Calculated properties

Crystal	Symmetry	Functional	Plasma frequency [eV]	Rms Fermi velocity [×10⁵ m/s]	Resistivity times mean free path [×10⁻¹⁶ Ω m²]	Lowest plasma frequency [eV]	Highest plasma frequency [eV]	Resistivity times mean free path along best axis [×10⁻¹⁶ Ω m²]
NiRhIr2	Pmm2	r2SCAN	5.35	3.91	7.60	4.47	5.84	6.76